When Hf2BCl2 (R-3m) is calculated with r2SCAN+rVV10, the energy above hull is 0.0 meV/atom, the cohesive energy is 6.08 eV/atom, the states at Fermi level is 0.20 per eV per atom, the unenhanced Sommerfeld coefficient is 2.40 mJ/(mol K²), the density is 7.85 g/cm³ and the formation energy with spin-orbit coupling is -1.614 eV/atom.